According to PET-MAD-S 1.6 (machine-learned potential), Li2FBr (No. 59) has a volume of the unit cell of 116.1 Å³ and a number of atoms in the cell of 8. At the DFT-r2SCAN level, Ti4RuGe (No. 11) shows a volume of the unit cell of 743.5 Å³ and a number of atoms in the cell of 48. According to DFT-HSE06, GaAlP2N4 (P1) has a volume of the unit cell of 104.9 Å³ and a number of formula units Z of 1. At the r2SCANh level, Bi12HfO20 (No. 197) shows a volume of the unit cell of 1074 Å³ and a number of atoms in the cell of 66. At the PET-OMat-S (machine-learned potential) level, TiSe (titanium(II) selenide) (No. 62) shows a volume of the unit cell (8 atoms) of 140.7 Å³. According to DFT-PBEsol, TiW2VO8 (No. 8) has a volume of the unit cell (Z = 2) of 288.0 Å³ and a volume per atom of 12.00 Å³. At the PET-OMAD-S (machine-learned potential) level, TaVCu (No. 65) shows a volume of the unit cell (12 atoms) of 168.3 Å³ and a volume per atom of 14.03 Å³. At the DFT-r2SCAN level, imiterite Ag2HgS2 shows a volume of the unit cell of 207.4 Å³ and a number of atoms in the cell of 10. According to DFT-HSE06, Y3ScO6 (Ia-3) has a volume of the unit cell of 1126 Å³ and a number of formula units Z of 8. According to DFT-PBEsol, Zn5S3Se2 (No. 5) has a volume of the unit cell of 408.1 Å³, a number of formula units Z of 2 and a volume per atom of 20.40 Å³. According to DFT-r2SCAN, Co2WAl (Fm-3m) has a volume of the unit cell (16 atoms) of 201.4 Å³. At the r2SCAN+rVV10 level, WAs2Te2 (No. 156) shows a volume of the unit cell of 129.9 Å³ and a number of atoms in the cell of 5. According to DFT-PBEsol, PtSn2 (No. 140) has a volume of the unit cell of 248.4 Å³ and a number of formula units Z of 4. At the DFT-r2SCAN level, Hf3Zn2In (No. 123) shows a volume of the unit cell (6 atoms) of 113.5 Å³. At the r2SCAN+U level, triphylite (lithium iron(II) phosphate) shows a volume of the unit cell (Z = 4) of 290.6 Å³ and a volume per atom of 10.38 Å³. At the DFT-r2SCAN level, In3PS3 (No. 31) shows a volume of the unit cell of 377.9 Å³ and a number of atoms in the cell of 14. At the DFT-HSE06 level, AlB3O6 (aluminium metaborate) (No. 5) shows a volume of the unit cell of 212.6 Å³ and a number of atoms in the cell of 20. At the PET-OMat-S (machine-learned potential) level, Ga3AlBAs5 (No. 160) shows a volume of the unit cell (hexagonal axes) of 653.0 Å³ and a number of formula units Z of 3. At the DFT-r2SCAN level, Ta5Al3 (Cmmm) shows a volume of the unit cell of 272.3 Å³ and a number of atoms in the cell of 16. According to r2SCAN+rVV10, K3Ag4Te4 (No. 55) has a volume of the unit cell of 675.8 Å³ and a number of formula units Z of 2. According to SevenNet-0 (machine-learned potential), Hf2Co21B6 (No. 225) has a volume of the unit cell (116 atoms) of 1179 Å³. According to MEAM (force field), CoCu (No. 123) has a volume of the unit cell of 23.30 Å³, a number of formula units Z of 1 and a volume per atom of 11.65 Å³. At the r2SCAN+D3(BJ) level, CuF3 (copper trifluoride) (No. 12) shows a volume of the unit cell (16 atoms) of 190.5 Å³. According to DFT-PBE, GaAl2AsSb2 (No. 6) has a volume of the unit cell (12 atoms) of 334.5 Å³ and a volume per atom of 27.88 Å³. At the HSE06+D3 level, CdIn2S4 (cadmium thioindate) (No. 166) shows a volume of the unit cell (hexagonal axes) of 459.2 Å³ and a number of atoms in the cell of 21. According to DFT-PBEsol, Zn2GeO4 (zinc orthogermanate) (No. 122) has a volume of the unit cell (28 atoms) of 336.6 Å³ and a volume per atom of 12.02 Å³. At the DFT-PBEsol level, La2ScInO6 (Fm-3m) shows a volume of the unit cell of 541.4 Å³, a number of formula units Z of 4 and a volume per atom of 13.54 Å³. According to DFT (LDA), ordered Sn0.25Ge0.75S1.5Se0.5 (No. 166) has a volume of the unit cell (hexagonal axes) of 730.3 Å³ and a number of atoms in the cell of 36. According to MACE-MPA-0 (machine-learned potential), Cu8Ge (No. 139) has a volume of the unit cell of 221.9 Å³ and a number of formula units Z of 2. At the r2SCAN+rVV10 level, Ni4AgAl5 (No. 123) shows a volume of the unit cell of 125.2 Å³ and a number of atoms in the cell of 10. At the DFT-r2SCAN level, Pd13Se2 (P-1) shows a volume of the unit cell of 231.8 Å³ and a number of formula units Z of 1. At the DFT-r2SCAN level, LaZrPd2Ge2 (No. 164) shows a volume of the unit cell (6 atoms) of 121.1 Å³.